r2SCAN meta-GGA gives Ti₁₀FeSb₅ (space group I422, no. 97) a conventional cell volume (32 atoms) of 573.4 Å³. MACE-MPA-0 (machine-learned potential) gives PtTeSe (space group Pmn2₁, no. 31) a conventional cell volume (Z = 2) of 142.9 Å³. HSE06 hybrid DFT gives Au₂CdSiS₂Se₂ (space group Fmm2, no. 42) a conventional cell volume (32 atoms) of 752.2 Å³ and a volume per atom of 23.51 Å³. optB86b-vdW gives Tl₃SbSe₃ (space group R3m, no. 160) a conventional cell volume (hexagonal axes) of 635.5 Å³ and a number of atoms in the cell of 21. r2SCAN meta-GGA predicts that Nb₆Pd₇ (space group R-3m, no. 166) has a conventional cell volume (hexagonal axes, 39 atoms) of 638.5 Å³ and a volume per atom of 16.37 Å³. r2SCAN meta-GGA predicts that LuMgRhSn (space group F-43m, no. 216) has a conventional cell volume of 298.6 Å³, a number of formula units Z of 4 and a volume per atom of 18.66 Å³. PET-OMat-S (machine-learned potential) gives vanadium pentoxide (V₂O₅) (space group Pmm2, no. 25) a conventional cell volume of 154.6 Å³, a number of atoms in the cell of 14 and a volume per atom of 11.04 Å³. HSE06 hybrid DFT predicts that MgPb₂Sn₂Se₅ (space group Imm2, no. 44) has a conventional cell volume (20 atoms) of 538.7 Å³. r2SCAN meta-GGA predicts that Au₂InSb (space group Pm, no. 6) has a conventional cell volume of 88.32 Å³ and a number of formula units Z of 1. DFT (PBE) gives ScTaOs₂ (space group Fm-3m, no. 225) a conventional cell volume (16 atoms) of 260.3 Å³. WC gives Mg2TiGeO6 (space group C2/m) a conventional cell volume (Z = 2) of 191.6 Å³. DFT (PBEsol) predicts that Cr₂MoRh₉ (space group P-3m1, no. 164) has a conventional cell volume of 160.4 Å³, a number of atoms in the cell of 12 and a volume per atom of 13.37 Å³. r2SCAN meta-GGA gives Cu3InS3 (space group R-3) a conventional cell volume (hexagonal axes) of 731.6 Å³ and a number of atoms in the cell of 42. DFT (PBE) predicts that Ti₂TaNi₃Ge₃ (space group Amm2, no. 38) has a conventional cell volume (Z = 2) of 254.4 Å³. r2SCAN meta-GGA predicts that La₃Zn₃Si₂ (space group Cmcm, no. 63) has a conventional cell volume of 769.6 Å³ and a number of formula units Z of 4. r2SCAN meta-GGA gives MgZnGeS₄ (space group I-4, no. 82) a conventional cell volume of 305.6 Å³, a number of formula units Z of 2 and a volume per atom of 21.83 Å³. PET-OMAD-S (machine-learned potential) predicts that CdPb2HgSTe3 (space group Pm) has a conventional cell volume (8 atoms) of 284.3 Å³ and a volume per atom of 35.54 Å³. r2SCAN meta-GGA gives YMg₂Au₄Zn (space group R-3m, no. 166) a conventional cell volume (hexagonal axes, 24 atoms) of 452.6 Å³. DFT-LDA predicts that silver aluminum telluride (AgAlTe₂) (space group R-3m, no. 166) has a conventional cell volume (hexagonal axes) of 276.5 Å³ and a number of atoms in the cell of 12. MACE-MPA-0 (machine-learned potential) gives Na₄Mg₂Se₃S (space group Fmm2, no. 42) a conventional cell volume of 1124 Å³ and a number of atoms in the cell of 40. r2SCAN+rVV10 predicts that Bi₂PdHfSe₆ (space group P-1, no. 2) has a conventional cell volume (Z = 8) of 2142 Å³. MS0 gives CrRu₃ (space group P6₃/mmc, no. 194) a conventional cell volume (8 atoms) of 103.2 Å³. DFT (PBEsol) predicts that gallium selenide (GaSe) (space group I4/mcm, no. 140) has a conventional cell volume (16 atoms) of 355.7 Å³. r2SCAN meta-GGA predicts that MoSi2-type Ti2Pd (space group I4/mmm) has a conventional cell volume of 95.58 Å³ and a number of atoms in the cell of 6. AM05 predicts that Sr3CaSO3 (space group Amm2) has a conventional cell volume of 297.3 Å³ and a number of formula units Z of 2. r2SCAN meta-GGA predicts that NaInH₄ (space group Cmcm, no. 63) has a conventional cell volume of 358.6 Å³ and a number of atoms in the cell of 24. PET-OMat-S (machine-learned potential) predicts that ScPt₂Ni (space group I4/mmm, no. 139) has a conventional cell volume (Z = 2) of 122.1 Å³ and a volume per atom of 15.26 Å³. HSE06 hybrid DFT predicts that CsAu₂As (space group Cmcm, no. 63) has a conventional cell volume of 552.0 Å³ and a number of atoms in the cell of 16. EAM (force field) predicts that Co₂AgCu (space group Cm, no. 8) has a conventional cell volume of 104.8 Å³ and a number of atoms in the cell of 8. DFT-LDA predicts that Sn₃NO₄F₃ (space group R3, no. 146) has a conventional cell volume (hexagonal axes, 33 atoms) of 505.9 Å³. MACE-MPA-0 (machine-learned potential) predicts that CaPbAl₂O₅ (space group Cm, no. 8) has a conventional cell volume of 448.2 Å³, a number of formula units Z of 4 and a volume per atom of 12.45 Å³. r2SCAN+rVV10 gives GdInBr₆ (space group C2, no. 5) a conventional cell volume of 526.9 Å³ and a number of atoms in the cell of 16.